First-principles data

| Compound | Space group | Functional | Result |
|---|---|---|---|
| HfW2Si6 | C222 | HSEsol | unit-cell volume (18 atoms) 249.8 Å³; volume per atom 13.88 Å³ |
| TiAuZnGa | Pmmm | DFT (r2SCAN) | unit-cell volume (4 atoms) 62.51 Å³ |
| lanthanum niobate | I41/amd | DFT (r2SCAN) | unit-cell volume (24 atoms) 396.3 Å³ |
| ordered Mg0.5Hg0.5SnAs2 | I-4 | GAM | unit-cell volume (16 atoms) 486.3 Å³ |
| hexagonal pentamolybdenum trisilicide | - | DFT (PBE) | unit-cell volume 233.8 Å³; number of formula units Z 2; volume per atom 14.61 Å³ |
| HfZr2Ru3 | P4/mmm | DFT (r2SCAN) | unit-cell volume 103.0 Å³; number of atoms in the cell 6 |
| BaMgBiH | P4/nmm | hybrid DFT (HSE06) | unit-cell volume (Z = 2) 211.9 Å³ |
| PtNi4Zn5 | C2/m | DFT (PBEsol) | unit-cell volume (Z = 2) 241.4 Å³ |
| CaPd2Ga3 | P6/mmm | TM | unit-cell volume (6 atoms) 103.9 Å³ |
| UAsS | I4/mmm | DFT-LDA | unit-cell volume 223.3 Å³; number of formula units Z 4 |
| ZrPd3Si3Ge | Pm | PET-MAD-S 1.6 (machine-learned potential) | unit-cell volume (8 atoms) 126.5 Å³; volume per atom 15.82 Å³ |
| aluminium niobate | P-4m2 | CHGNet 0.3.0 (machine-learned potential) | unit-cell volume 61.74 Å³; number of atoms in the cell 6 |
| MgAl2C2 | P42/nmc | HSEsol | unit-cell volume (Z = 8) 478.4 Å³ |
| NaLi2Rh3O6 | R-3 | MACE-MPA-0+D3(BJ) (machine-learned potential) | unit-cell volume (hexagonal axes) 372.9 Å³; number of formula units Z 3 |
| V3InO6 | R3 | hybrid DFT (HSE06) | unit-cell volume (hexagonal axes) 321.3 Å³; number of formula units Z 3; volume per atom 10.71 Å³ |
| Ni2GaS3 | Cm | DFT (r2SCAN) | unit-cell volume 393.8 Å³; number of atoms in the cell 24 |